Computed values

According to HSE06, Sc6AsN5 (P31m) (-0.5% biaxial strain in the (0001) plane) has an ε⊥ (normal to the (0001) plane) of 0.728 %.

According to r²SCAN, tin silicide (SnSi2) (P3m1) (+3.6% isotropic strain within the (0001) plane) has an ε⊥ (normal to the (0001) plane) of -1.437 %.

At the r²SCAN level, CoNiGe2Si2 (R3m) (+1% biaxial strain in the (0001) plane) shows an ε⊥ (normal to the (0001) plane) of -0.791 %.

At the r²SCAN level, barium lanthanum telluride (BaLaTe2) (R-3m) (+1% isotropic strain within the (0001) plane) shows an ε⊥ (normal to the (0001) plane) of -1.078 %.